Calculated properties

At the r2SCAN level, Gd4RuP3 (Pm-3m) shows a cell volume V (Z = 1) of 186.7 Å³ and a volume per atom of 23.34 Å³. At the r2SCAN level, Mo3Ag (Cmmm, orthorhombic) shows a cell volume V (8 atoms) of 128.3 Å³ and a volume per atom of 16.04 Å³.